First-principles data

At the r²SCAN level, Sr2Ag2Ga [C2/m] shows a minimum silver–gallium bond distance d_min of 2.67 Å and a minimum strontium–silver bond distance d_min of 3.28 Å.
At the r²SCAN level, SrOsO4 [Pbcm] shows a minimum osmium–oxygen bond distance d_min of 1.83 Å and a minimum strontium–oxygen bond distance d_min of 2.49 Å.
According to r²SCAN, Rh12IrPt3 [P4/mmm] has a minimum rhodium–iridium bond distance d_min of 2.68 Å, a closest Rh–Rh contact distance of 2.68 Å and a minimum rhodium–platinum bond distance d_min of 2.71 Å.
According to r2SCAN+rVV10, C6H5Cl3KNO5Ru [P-1] has a minimum oxygen–hydrogen bond distance d_min of 0.98 Å, a minimum carbon–hydrogen bond distance d_min of 1.08 Å, a minimum oxygen–nitrogen bond distance d_min of 1.15 Å, a minimum carbon–oxygen bond distance d_min of 1.28 Å, a minimum ruthenium–nitrogen bond distance d_min of 1.72 Å and a minimum hydrogen–chlorine bond distance d_min of 2.12 Å.
At the r2SCAN+rVV10 level, Cs2AgGeCl5 [Cmc2_1] shows a minimum germanium–chlorine bond distance d_min of 2.36 Å, a minimum silver–chlorine bond distance d_min of 2.49 Å and a minimum cesium–chlorine bond distance d_min of 3.31 Å.
At the r²SCAN level, NbNi15Cu4 [P4/mmm] shows a minimum nickel–copper bond distance d_min of 2.46 Å, a closest Ni–Ni contact distance of 2.47 Å and a minimum niobium–nickel bond distance d_min of 2.51 Å.
At the r²SCAN level, ZrNi4Ir [F-43m] shows a closest Ni–Ni contact distance of 2.34 Å, a minimum nickel–iridium bond distance d_min of 2.78 Å and a minimum zirconium–nickel bond distance d_min of 2.78 Å.
At the r2SCAN+U+rVV10 level, Tl3Mn2PdCl9 [P-3m1] shows a minimum manganese–chlorine bond distance d_min of 2.47 Å, a minimum palladium–chlorine bond distance d_min of 2.50 Å and a minimum thallium–chlorine bond distance d_min of 3.47 Å.